Simulation summary

Calculations on Al₂SrSi₂O₈ in P3̄ with r²SCAN+rVV10 yield an enthalpy of formation of -3.29 eV per atom.
With r²SCAN, we obtain for Ga₅Rh₆Co in Immm an enthalpy of formation of -0.64 eV per atom.
Calculations on RhNbTa₂ in Ama2 with r²SCAN yield an enthalpy of formation of -0.35 eV per atom.
Calculations on L12 Pt₃Co with LAK yield an enthalpy of formation of -0.17 eV per atom.
Calculations on ScSiTe₃ in P3̄1m with r²SCAN+D3(BJ) yield an enthalpy of formation of -0.81 eV per atom.
Calculations on KIr2O6 in P-31m with r²SCAN yield an enthalpy of formation of -0.99 eV per atom.
Calculations on InBSb₂ in Pmm2 with PBEsol+SOC (remark: doubtful: it includes the strain energy of another functional's geometry) yield an enthalpy of formation of 0.90 eV per atom.
Calculations on Al₂CuPtLa in P4/nmm with r²SCAN yield an enthalpy of formation of -0.82 eV per atom.
Calculations on CuIrCa in Imma with r²SCAN yield an enthalpy of formation of -0.37 eV per atom.
Calculations on SnZr₂S₃Se₃ in P3m1 with HSE06 (remark: doubtful: it includes the strain energy of another functional's geometry) yield an enthalpy of formation of -1.19 eV per atom.
Calculations on Nb₆CN₅ in P3̄m1 with mBEEF yield an enthalpy of formation of -0.93 eV per atom.
Calculations on NiRh6Ga5 in Immm with r²SCAN yield an enthalpy of formation of -0.65 eV per atom.
Calculations on Ba3Mg3AsN2H3 in R3 with HSE06 yield an enthalpy of formation of -0.57 eV per atom.
Calculations on BiSi₂O₄ in C2 with r²SCAN+rVV10 yield an enthalpy of formation of -2.57 eV per atom.
Calculations on P₂Cl₄ in P1̄ with rev-vdW-DF2 yield an enthalpy of formation of -0.69 eV per atom.
Calculations on NiCeNaSe₃ in P2₁/m with r²SCAN+rVV10 yield an enthalpy of formation of -1.31 eV per atom.